Calculated properties

With DFT-LDA, we obtain for 3R-MoS2 (R3m, rhombohedral) (applied [11-20]–[0001] shear of +6.75%) an elastic strain energy of 5.922 meV per atom and a τ_shear of 1.586 GPa.
Calculations on TiVO4 (P21/c) with r2SCAN+U yield an effective mass of electrons of 4.00 m_0.